Computed values

Within PBEsol, Na4Cu2I5Cl (#12) is found to have a hole mass (harmonic mean over directions) of 0.848 m_e. Within r2SCAN, LiZr5P6 (#12) is found to have a field gradient Vzz (Li) of 0.00 ×10²¹ V/m². Within r2SCAN, Sr2ZnRhO6 (Fm-3m) is found to have an energy of formation of -1.89 eV/atom. Within r2SCAN, HgO2 (#205) is found to have a lowest optical phonon at the zone centre (negative if imaginary) of 39.97 cm⁻¹. Hf6InSn (#123) was studied in r2SCAN, where its volume equals 21.5 Å³/atom. Ag3Bi2GeTe6 (C2/m) was studied in r2SCAN+rVV10, where its nearest neighbours (Ag–Te) equals 2.91 Å, its nearest neighbours (Ge–Te) equals 2.99 Å and its nearest neighbours (Bi–Te) equals 3.05 Å. Sc2CoCuGa4 (#38) was studied in r2SCAN, where its resistivity times mean free path along worst axis equals 31.0 ×10⁻¹⁶ Ω m². Zr2(BO4)(PO4) (#82) was studied in r2SCAN, where its density equals 5.29 g/cm³, its energy above competing phases equals 168 meV/atom and its cohesive energy equals 6.62 eV/atom. InGeSb (#8) was studied in BEEF-vdW, where its volume equals 26.6 Å³/atom. Within r2SCAN, Al3C (#166) (remark: metallic, and in good metals electrons carry most of the heat) is found to have an electronic thermal conductivity by Wiedemann Franz at 300 K of 76 W/(m K), a bulk over shear modulus of 1.74, a longitudinal sound speed of 8.67 km/s, a transverse sound speed of 4.94 km/s, a mean sound speed of 5.49 km/s, a Debye temperature of 690 K and a minimum lattice thermal conductivity of 1.8 W/(m K). Ca2AgSbO6 (P21/m) was studied in r2SCAN, where its hole mass (at 10° from [10−1]) equals 1.9 m_e, its hole mass (along b) equals 7.9 m_e and its hole mass (at 14° from [101]) equals 11 m_e. Within HSE06, Nb3Pb (#63) is found to have a density of states within about 0.2 eV of the Fermi level of 0.603 states/eV per atom. Mg2PdGa8 (P4/mmm) was studied in r2SCAN, where its energy of formation equals -0.14 eV/atom. Within HSE06, Ra2MnF6 (P-3m1) is found to have a calculated band gap of 5.40 eV. AgCu4Sn (#216) was studied in TM, where its volume equals 13.8 Å³/atom. Within r2SCAN, MgAu4Al (#12) is found to have an elastic constant (C46) of -1.0 GPa.